First-principles data

r2SCAN with HSE06 band edges gives an O-for-F substitution in LiAsF₆ in R3̄ (under the most favorable growth conditions for the defect) a formation energy (charge +1, Fermi level at VBM) of -0.03 eV, a formation energy (charge 0, Fermi level at VBM) of 1.90 eV and a formation energy (charge -1, Fermi level at VBM) of 6.87 eV.